Computed values

crystal & symmetry & case & theory & remark & result \\
\hline
Nd2Te4O11 & C2/c & - & DFT-r2SCAN & - & stiffness matrix element C11 149 GPa; stiffness matrix element C12 33.5 GPa; stiffness matrix element C13 35.2 GPa; stiffness matrix element C22 99.3 GPa; stiffness matrix element C23 40.1 GPa; stiffness matrix element C33 72.3 GPa \\
C6H16B10 & P-1 & - & r2SCAN+rVV10 shifted to the HSE06 gap & - & RI (long-wavelength limit) 1.76; high-frequency dielectric constant 3.08; real part of the complex refractive index at 589 nm 1.78; Δn (long-wavelength limit) 0.085; birefringence value (Δn) at λ = 589 nm 0.096; V_d 42 \\
SrZn(AsO4)(OH) & P212121 & - & DFT-r2SCAN & - & Pugh ratio (K/G) 1.88; longitudinal sound velocity 5.25 km s⁻¹; S-wave velocity V_S 2.93 km s⁻¹; average elastic wave velocity v_m 3.26 km s⁻¹; Debye temperature (Θ_D) 425 K; lower limit of lattice thermal conductivity 1.2 W m⁻¹ K⁻¹ \\
Ga3O3(PO4) & R3m & S_O, site 9b at 0.21 0.79 0.77 & r2SCAN with HSE06 band edges & further charges may be stable & zero-phonon line (ZPL) for electron capture at q = +2 3.67 eV; Franck–Condon shift for electron capture at charge +2 3.02 eV; average phonon energy ⟨ħω⟩ for electron trapping at a defect of charge +2 49 meV; lower limit of the Huang-Rhys parameter for electron capture at q = +2 62.1; configuration-coordinate crossing-point barrier for electron capture by the +2 charge state 0.03 eV \\
Ge7C & Amm2 & -0.8% biaxial strain in the (001) plane & DFT-PBEsol & - & softest optical mode frequency at q = 0 (negative if unstable) 49.11 cm⁻¹ \\
chromium manganese gallium carbide (CrMnGaC) & P63mc & - & DFT-r2SCAN & - & imaginary part of the dielectric constant due to interband transitions at 0.5 eV 34; imaginary part of the dielectric constant due to interband transitions at 0.75 eV 48; imaginary part of the dielectric constant due to interband transitions at 1 eV 41; imaginary part of the dielectric constant due to interband transitions at 1.25 eV 28; imaginary part of the dielectric constant due to interband transitions at 1.5 eV 23; imaginary part of the dielectric constant due to interband transitions at 2 eV 27 \\
silver cobalt boride (AgCoB) & P4/nmm & - & SCAN & - & electronic density of states near the Fermi level (within about 0.2 eV) 0.361 states/eV per atom \\
strontium calcium palladium oxide (Sr7CaPd2O12) & R32 & free holes & HSE06 + SOC & - & Seebeck coefficient at 300 K and a carrier concentration of 1e+18 cm⁻³ 580 μV/K; Seebeck coefficient at 300 K and a carrier concentration of 1e+19 cm⁻³ 383 μV/K; Seebeck coefficient at 300 K and a carrier concentration of 1e+20 cm⁻³ 198 μV/K; Seebeck coefficient at 300 K and a carrier concentration of 1e+21 cm⁻³ 84 μV/K \\